formula	space group	functional	remark	result
intermetallic LuAu₅	No. 216	DFT-PBEsol	-	unit cell volume 447.8 Å³; number of formula units Z 4
intermetallic ZrNbNi₆	No. 187	DFT-r2SCAN	-	cell volume 99.20 Å³; number of atoms in the cell 8; volume per atom 12.40 Å³
RbSnTe₂F	No. 11	WC	-	cell volume V (10 atoms) 306.3 Å³
cubic BaSi₂	-	DFT-PBEsol	-	unit cell volume (Z = 4) 295.9 Å³
CdHg₃Te₄ (cadmium mercury telluride)	No. 215	PET-MAD-S 1.6 (machine-learned potential)	-	volume of the conventional unit cell 283.7 Å³; number of atoms in the cell 8
MgSiSe₃	No. 15	SevenNet-l3i5 (machine-learned potential)	-	unit cell volume 977.6 Å³; number of formula units Z 8; volume per atom 24.44 Å³
AlB₅N₆	No. 187	PBE+D3(BJ)	-	unit cell volume (12 atoms) 122.3 Å³; volume per atom 10.19 Å³
FeSe (iron selenide)	No. 194	SevenNet-0 (machine-learned potential)	not the ground state	unit cell volume (Z = 2) 59.59 Å³
AgO (silver oxide)	No. 66	DFT-r2SCAN	-	unit-cell volume 211.0 Å³; number of formula units Z 8; volume per atom 13.19 Å³
YPaSe₄ (yttrium protactinium selenide)	No. 13	r2SCAN+rVV10	-	unit-cell volume 362.0 Å³; number of atoms in the cell 12; volume per atom 30.17 Å³
Zr2N2O	C2/m	PET-OMAD-S (machine-learned potential)	-	unit cell volume 272.3 Å³; number of formula units Z 4
CsCu₃Cd₂S₄ (cesium copper cadmium sulfide)	No. 119	DFT-HSE06	-	unit cell volume (20 atoms) 440.2 Å³
Mn₂IrO₄ (manganese iridium oxide)	No. 10	DFT-PBEsol	-	volume of the unit cell 75.49 Å³; number of atoms in the cell 7; volume per atom 10.78 Å³
wolframite-type MgWO4	P2/c	DFT-r2SCAN	-	volume of the conventional unit cell (12 atoms) 131.1 Å³
rock-salt NaBr	Fm-3m	revPBE+D3	-	unit cell volume 204.6 Å³; number of atoms in the cell 8
NaGa₃(N₃)N₃	No. 31	DFT-r2SCAN	-	volume of the unit cell 239.8 Å³; number of formula units Z 2; volume per atom 11.99 Å³
KB₂C₆	No. 38	PET-OMat-S (machine-learned potential)	-	volume of the unit cell 252.8 Å³; number of formula units Z 2; volume per atom 14.04 Å³
CaCdSn₂As₄ (calcium cadmium tin arsenide)	No. 82	r2SCAN+rVV10	-	unit-cell volume (Z = 2) 475.5 Å³
intermetallic MgCu₃	No. 166	DFT-PBEsol	-	unit cell volume (hexagonal axes) 157.9 Å³; number of atoms in the cell 12
CsFeH₃ (cesium iron hydride)	No. 221	DFT-r2SCAN	-	volume of the unit cell (Z = 1) 69.60 Å³
InAlP₂ (indium aluminum phosphide)	No. 31	WC	-	cell volume V (8 atoms) 185.1 Å³
intermetallic SrRh₃Cu₂	No. 191	DFT-r2SCAN	-	unit cell volume 99.96 Å³; number of formula units Z 1; volume per atom 16.66 Å³
CdGeAsP	No. 24	r2SCAN+rVV10	-	unit cell volume 376.3 Å³; number of formula units Z 4
BaPdSiGe₂	No. 107	DFT (LDA)	-	cell volume V 200.3 Å³; number of formula units Z 2; volume per atom 20.03 Å³